First-principles data

r2SCAN meta-GGA run on monoclinic Fe2RhPt8 [C2/m] finished: energy above hull (E_hull) = 38 meV per atom, E_coh per atom = 5.67 eV/atom, electronic DOS g(EF) = 0.87 per eV per atom, unrenormalized Sommerfeld coefficient γ0 = 22.4 mJ/(mol K²), crystal density = 18.18 g/cc, ΔEf with SOC = -0.180 eV/atom
r2SCAN meta-GGA run on WSi amorphous alloy (atomic ratio W:Si = 80:20) (remark: a learned potential made the glass) finished: phonon entropy Sph (T = 300 K) = 4.13 k_B per atom, zero-point vibrational energy (ZPVE) = 32.5 meV per atom
PBEsol+DMFT run on trigonal Ru2IrO6 [P-3m1] finished: coefficient of the T-linear term in the electronic heat capacity = 9.639 mJ/(mol K²)
r2SCAN meta-GGA run on PaP [Fm-3m] finished: energy above hull (E_hull) = 0.0 meV per atom, E_coh per atom = 6.34 eV/atom, electronic DOS g(EF) = 0.81 per eV per atom, unrenormalized Sommerfeld coefficient γ0 = 3.82 mJ/(mol K²), crystal density = 9.82 g/cc, ΔEf with SOC = -1.496 eV/atom
PBEsol+DMFT run on rhombohedral PdNiO2 [R-3m], under biaxial strain of -1% in the (0001) plane finished: coefficient of the T-linear term in the electronic heat capacity = 24.844 mJ/(mol K²)
r2SCAN meta-GGA run on tetragonal CaPdZnGa2 [I-4m2] finished: energy above hull (E_hull) = 42 meV per atom, E_coh per atom = 3.23 eV/atom, electronic DOS g(EF) = 0.44 per eV per atom, unrenormalized Sommerfeld coefficient γ0 = 5.20 mJ/(mol K²), crystal density = 6.19 g/cc
r²SCAN+rVV10 run on Ho6MnTe2 [P-62m] finished: energy above hull (E_hull) = 0.0 meV per atom, electronic DOS g(EF) = 0.48 per eV per atom, unrenormalized Sommerfeld coefficient γ0 = 10.17 mJ/(mol K²), crystal density = 9.10 g/cc, total magnetization excluding 4f moments = 0.78 μB per formula unit, ΔEf with SOC = -0.731 eV/atom
PBEsol+DMFT run on B2 CoHf [Pm-3m] (remark: not the ground state) finished: coefficient of the T-linear term in the electronic heat capacity = 8.920 mJ/(mol K²)
r2SCAN meta-GGA run on tetragonal Sc3VRu4 [P4/mmm] finished: energy above hull (E_hull) = 9 meV per atom, E_coh per atom = 5.79 eV/atom, electronic DOS g(EF) = 0.40 per eV per atom, unrenormalized Sommerfeld coefficient γ0 = 7.60 mJ/(mol K²), crystal density = 7.91 g/cc
PBEsol+DMFT run on ZrPdAl [Imma] finished: coefficient of the T-linear term in the electronic heat capacity = 7.923 mJ/(mol K²)
PBEsol+DMFT run on Pt2Pd2Sn, thin (100)-oriented layer, t_film ≈ 9 Å, surface ∥ parent {100}_tet finished: coefficient of the T-linear term in the electronic heat capacity = 8.330 mJ/(mol K²)
PBEsol+DMFT run on LaRh2Zn5 [Immm] finished: coefficient of the T-linear term in the electronic heat capacity = 8.328 mJ/(mol K²)
r2SCAN meta-GGA run on Sr3CaRh [Ima2] finished: energy above hull (E_hull) = 31 meV per atom, E_coh per atom = 2.76 eV/atom, electronic DOS g(EF) = 0.58 per eV per atom, unrenormalized Sommerfeld coefficient γ0 = 6.85 mJ/(mol K²), crystal density = 3.36 g/cc
PBEsol+DMFT run on tetragonal LaMn2AlGaSi [P4mm] finished: coefficient of the T-linear term in the electronic heat capacity = 46.662 mJ/(mol K²)
r2SCAN meta-GGA run on tetragonal Y5Si4 [P41212] finished: energy above hull (E_hull) = 11 meV per atom, E_coh per atom = 5.20 eV/atom, electronic DOS g(EF) = 0.79 per eV per atom, unrenormalized Sommerfeld coefficient γ0 = 16.74 mJ/(mol K²), crystal density = 4.40 g/cc; vs measured: Y5Si4 (phase not stated): density 4.51 g/cm³ (X-ray)
r2SCAN meta-GGA run on rhombohedral Y2PtZn16 [R3m] finished: energy above hull (E_hull) = 6 meV per atom, E_coh per atom = 2.32 eV/atom, electronic DOS g(EF) = 0.32 per eV per atom, unrenormalized Sommerfeld coefficient γ0 = 14.4 mJ/(mol K²), crystal density = 8.01 g/cc, ΔEf with SOC = -0.344 eV/atom
r²SCAN+rVV10 run on a-Se-Sb-Ge (40 at.% Sb and 8 at.% Ge, balance Se) (remark: a learned potential made the glass) finished: phonon entropy Sph (T = 300 K) = 5.35 k_B per atom, zero-point vibrational energy (ZPVE) = 22.5 meV per atom
r2SCAN meta-GGA run on orthorhombic La2MgAl2 [Cmmm] finished: energy above hull (E_hull) = 64 meV per atom, E_coh per atom = 3.68 eV/atom, electronic DOS g(EF) = 1.09 per eV per atom, unrenormalized Sommerfeld coefficient γ0 = 12.85 mJ/(mol K²), crystal density = 4.25 g/cc
PBEsol+DMFT run on PtNiO2 [R-3m] (remark: not the ground state) finished: coefficient of the T-linear term in the electronic heat capacity = 45.60 mJ/(mol K²)
r2SCAN meta-GGA run on orthorhombic TiCoP [Pnma] finished: energy above hull (E_hull) = 0.0 meV per atom, E_coh per atom = 5.40 eV/atom, electronic DOS g(EF) = 0.17 per eV per atom, unrenormalized Sommerfeld coefficient γ0 = 1.20 mJ/(mol K²), crystal density = 6.36 g/cc
PBEsol+DMFT run on tetragonal Zr4Cr2IrRh [P4/mmm] finished: coefficient of the T-linear term in the electronic heat capacity = 23.552 mJ/(mol K²)
PBEsol+DMFT run on cubic VSi [P213] finished: coefficient of the T-linear term in the electronic heat capacity = 2.756 mJ/(mol K²)
r2SCAN meta-GGA run on hexagonal Nb7Ru6B8 [P6/m] finished: CV at 50 K = 46 J/(mol K), CV at 100 K = 176 J/(mol K), CV at 200 K = 334 J/(mol K), CV at 298 K = 414 J/(mol K), CV at 600 K = 489 J/(mol K), CV at 1000 K = 510 J/(mol K)
r2SCAN meta-GGA run on tetragonal Cu2InBSe4 [I-4] finished: S_vib at 50 K = 36.0 J/(mol K), S_vib at 100 K = 100.0 J/(mol K), S_vib at 200 K = 201.6 J/(mol K), S_vib at 298 K = 270.4 J/(mol K), S_vib at 600 K = 403.2 J/(mol K), S_vib at 1000 K = 503.2 J/(mol K)
PBEsol+DMFT run on orthorhombic HfTi3Sn2 [Amm2] finished: coefficient of the T-linear term in the electronic heat capacity = 3.774 mJ/(mol K²)
PBEsol+DMFT run on tetragonal VNi [P4/mmm] finished: coefficient of the T-linear term in the electronic heat capacity = 6.232 mJ/(mol K²)
r2SCAN meta-GGA run on Cs2PbO3 [Cmcm] finished: S_vib at 50 K = 46.8 J/(mol K), S_vib at 100 K = 100.8 J/(mol K), S_vib at 200 K = 175.2 J/(mol K), S_vib at 298 K = 225.6 J/(mol K), S_vib at 600 K = 324.0 J/(mol K), S_vib at 1000 K = 399.0 J/(mol K)
PBEsol+DMFT run on NbAg2 [P6/mmm] finished: coefficient of the T-linear term in the electronic heat capacity = 2.394 mJ/(mol K²)
r²SCAN+rVV10 run on monoclinic Ba5Hg2Sb4O2 [C2/m] finished: energy above hull (E_hull) = 0.0 meV per atom, E_coh per atom = 3.78 eV/atom, electronic DOS g(EF) = 0.08 per eV per atom, unrenormalized Sommerfeld coefficient γ0 = 2.5 mJ/(mol K²), crystal density = 7.02 g/cc, ΔEf with SOC = -1.528 eV/atom
PET-OMAD-S (machine-learned potential) run on cubic RhIrAl2 [Fm-3m] finished: minimum optical phonon frequency ω_min at the Γ point (imaginary modes negative) = 178.4 cm^-1, mean coefficient of linear thermal expansion at T = 300 K = 8.779 10⁻⁶/K, macroscopic Grüneisen parameter at 300 K = 1.968, Cp at 300 K = 90.64 J/(mol K), S(298.15 K) = 105.84 J/(mol K)
PET-MAD, harmonic, at constant volume, on a structure that the potential relaxed and DFT didn't run on Pd2SnRuTe6 [P2/m] finished: harmonic heat capacity at 298 K by a learned potential = 241 J/(mol K)
r2SCAN meta-GGA run on triclinic Zn2(SO3)(SO4) [P-1] finished: S_vib at 50 K = 19 J/(mol K), S_vib at 100 K = 63 J/(mol K), S_vib at 200 K = 145 J/(mol K), S_vib at 298 K = 213 J/(mol K), S_vib at 600 K = 364 J/(mol K), S_vib at 1000 K = 493 J/(mol K)